Hf<sub>4</sub>N<sub>3</sub> [R3m, No. 160] by r2SCAN => unit cell volume (hexagonal axes) 277.6 Å³, number of formula units Z 3
HgTe [Pmmn] by N12 => unit cell volume 464.5 Å³, number of formula units Z 6, volume per atom 38.71 Å³
ZrAu2Al [Fm-3m] by TM => unit cell volume (16 atoms) 284.4 Å³, volume per atom 17.78 Å³
BeAg2SnTe4 [I-42m] by HSE06 => unit cell volume (16 atoms) 484.8 Å³, volume per atom 30.30 Å³
Zr<sub>10</sub>Ga<sub>2</sub>Cd<sub>3</sub>In [Fmm2, No. 42] by r2SCAN => unit cell volume (64 atoms) 1376 Å³
CoPt<sub>2</sub>Zn [Pmmm, No. 47] by r2SCAN => unit cell volume (4 atoms) 55.48 Å³
AlWO<sub>4</sub> [Pmmm, No. 47] by r2SCAN => unit cell volume (Z = 2) 122.4 Å³
Hf<sub>7</sub>Ir<sub>2</sub>N<sub>6</sub> [R-3m, No. 166] by r2SCAN => unit cell volume (hexagonal axes, 45 atoms) 574.6 Å³
Sc3Pb [P63/mmc] by PBEsol => unit cell volume (8 atoms) 181.9 Å³
NaWF<sub>7</sub> [Cm, No. 8] by r2SCAN => unit cell volume 251.3 Å³, number of formula units Z 2
Ru<sub>7</sub>Al<sub>2</sub> [P-3m1, No. 164] by PBEsol => unit cell volume 122.1 Å³, number of formula units Z 1
Ga<sub>4</sub>Si<sub>7</sub>P<sub>12</sub>Te<sub>4</sub> [P-43n, No. 218] by r2SCAN+rVV10 => unit cell volume 1018 Å³, number of formula units Z 2